Calculated properties

At the r2SCAN meta-GGA level, SiP2O7 [P6_3/m, no. 176] shows a hole effective mass in the ab plane of 5.0 m_0 and a hole effective mass along the c axis of 1.5 m_0. According to r²SCAN+rVV10, YAuGeTe3 [P2_1/m, no. 11] has a hole effective mass along b of 0.21 m_0, a m_h* at 12° from [10−1] of 0.54 m_0 and a hole effective mass at 21° from the normal to the bc plane of 1.7 m_0. According to r²SCAN+rVV10, C16H17ClO [P-1, no. 2] has a hole eff. mass (3° from a) of 2.5 m_0, a m_h* at 10° from [01−1] of 14 m_0 and a m_h* at 11° from [011] of 41 m_0. At the r²SCAN+rVV10 level, K2HgSnPo4 [I-42m] shows a hole effective mass in the ab plane of 1.2 m_0 and a hole effective mass along the c axis of 0.22 m_0. According to r2SCAN meta-GGA, Bi2MnGeS6 [R3, no. 146] has a hole effective mass in the ab plane of 1.2 m_0 and a hole effective mass along the c axis of 0.95 m_0. At the r²SCAN+rVV10 level, RbKZn2AsP [P3m1, no. 156] shows a hole effective mass in the ab plane of 0.29 m_0. At the r²SCAN+rVV10 level, RbAlP2Se7 [C2, no. 5] shows a m_h* at 8° from [101] of 0.70 m_0, a hole effective mass along b of 1.2 m_0 and a hole band mass in a direction inclined at 24° to [001] of 3.2 m_0. At the r²SCAN+U level, Cu3Cr4(PO4)6 [P-1] shows a m_h* at 21° from [101] of 19 m_0 and a m_h* at 15° from [11−1] of 31 m_0. At the r2SCAN meta-GGA level, LaHf2F11 [Ibam, no. 72] shows a hole effective mass along b of 7.2 m_0, an effective mass of holes in the a direction of 12 m_0 and a hole effective mass along the c axis of 13 m_0. According to r²SCAN+U, MgInMoF6 [P-31c, no. 163] has a hole effective mass in the ab plane of 2.8 m_0 and a hole effective mass along the c axis of 1.9 m_0. At the r²SCAN+rVV10 level, Rb4K2BiAs [P-6m2, no. 187] shows a hole effective mass in the ab plane of 2.9 m_0 and a hole effective mass along the c axis of 3.7 m_0. According to r²SCAN+rVV10, SrHI2 [C2/m, no. 12] has a hole effective mass at 6° from the normal to the bc plane of 0.59 m_0, a hole effective mass along b of 1.8 m_0 and a hole band mass in a direction inclined at 6° to [001] of 3.2 m_0. According to r2SCAN meta-GGA, Cs2NaAu3F12 [R-3] has a hole effective mass in the ab plane of 4.7 m_0 and a hole effective mass along the c axis of 28 m_0. At the r2SCAN meta-GGA level, Sr(NH2)2 [I4_1/amd, no. 141] shows a hole effective mass in the ab plane of 1.0 m_0 and a hole effective mass along the c axis of 6.7 m_0. At the r²SCAN+U level, CsFe3(SeO3)2F6 [P-3m1, no. 164] shows a hole effective mass in the ab plane of 1.2 m_0. At the r²SCAN+rVV10 level, C20S2F14 [C2/m, no. 12] shows an effective mass of holes in the a direction of 4.6 m_0 and a hole effective mass along b of 5.2 m_0. At the r²SCAN+rVV10 level, C18H17NO [P-1, no. 2] shows a hole band mass in a direction inclined at 8° to [001] of 5.5 m_0, a hole effective mass at 9° from the normal to the bc plane of 11 m_0 and an effective hole mass at 3 degrees from the direction perpendicular to the a–c plane of 31 m_0. At the r2SCAN meta-GGA level, PbTiSiO5 [C2/c, no. 15] shows a hole effective mass along b of 0.65 m_0, a m_h* at 10° from [101] of 1.2 m_0 and a m_h* at 6° from [10−1] of 1.8 m_0. At the r2SCAN meta-GGA level, Tl3AgCr4O14 [C2/c, no. 15] shows a hole effective mass at 14° from the normal to the bc plane of 11 m_0, a hole effective mass along b of 12 m_0 and a hole band mass in a direction inclined at 14° to [001] of 33 m_0. At the r²SCAN+rVV10 level, CaSnI [R-3m] shows a hole effective mass in the ab plane of 0.68 m_0 and a hole effective mass along the c axis of 0.33 m_0. According to r²SCAN+rVV10, CsZn2SbBr8 [R-3] has a hole effective mass in the ab plane of 7.4 m_0 and a hole effective mass along the c axis of 10 m_0. At the r²SCAN+rVV10 level, LiH2SeI [Pmma, no. 51] shows a hole effective mass along the c axis of 0.75 m_0, an effective mass of holes in the a direction of 1.0 m_0 and a hole effective mass along b of 1.9 m_0. According to r²SCAN+rVV10, C4H2Ag2O4 [P21/c] has a m_h* at 24° from [10−1] of 3.0 m_0, a hole effective mass along b of 3.3 m_0 and a m_h* at 17° from [101] of 4.3 m_0. According to r2SCAN meta-GGA, KGdP2O7 [C2, no. 5] has a m_h* at 24° from [101] of 6.3 m_0, an effective mass of holes in the [10−1] direction of 8.0 m_0 and a hole effective mass along b of 13 m_0. According to r2SCAN meta-GGA, La4MgSi3O13 [P6_3, no. 173] has a hole effective mass along the c axis of 2.1 m_0. At the r2SCAN meta-GGA level, CsGaTiO4 [Cm, no. 8] shows a hole effective mass at 9° from the c* axis of 14 m_0, a hole effective mass along b of 22 m_0 and a hole eff. mass (9° from a) of 43 m_0. According to r2SCAN meta-GGA, Nd2Mo4O15 [P-1] has an effective mass of holes in the a direction of 4.5 m_0. According to r²SCAN+rVV10, C9H14ClNO4S2 [P-1, no. 2] has a hole effective mass at 5° from the b axis of 4.6 m_0 and a hole eff. mass (10° from a) of 12 m_0. At the r2SCAN meta-GGA level, Eu2GeO4(CO3) [P-1, no. 2] shows a m_h* at 22° from [110] of 3.3 m_0, a m_h* at 23° from [1−10] of 11 m_0 and a hole band mass in a direction inclined at 12° to [001] of 24 m_0. According to r2SCAN meta-GGA, Rb3NaBe2H8 [P-3m1, no. 164] has a hole effective mass in the ab plane of 4.2 m_0 and a hole effective mass along the c axis of 0.82 m_0. At the r2SCAN meta-GGA level, Y4N2Te2Se [C2/m, no. 12] shows a hole effective mass along b of 0.15 m_0, a hole effective mass along the c axis of 1.0 m_0 and an effective mass of holes normal to the (100) plane of 1.8 m_0. According to r²SCAN+rVV10, CuAsF5 [C2/c, no. 15] has a hole effective mass at 8° from the c* axis of 7.1 m_0, a hole eff. mass (8° from a) of 9.9 m_0 and a hole effective mass along b of 9.9 m_0.